Calculated properties

Compound & Space group & Functional & Remark & Net moment [μB/formula unit] \\
\hline
Cl4F4Si3 & P1, #1 & r2SCAN+rVV10 & - & 0.00 \\
Fe2CoPdNi4 & Pmmm & PBEsol & another spin order may be lower & 10.28 \\